{"formula": "InMoO4", "sg": "Cmmm", "xc": "r2SCAN+U", "width of the fully spin-polarized energy window below the VBM [eV]": 0.98, "fully spin-polarised energy range at the bottom of the conduction band [eV]": 0.55}
{"formula": "NaPu(PO4)2", "sg": "#12", "xc": "r2SCAN+U", "width of the fully spin-polarized energy window below the VBM [eV]": 0.13, "fully spin-polarised energy range at the bottom of the conduction band [eV]": 0.53}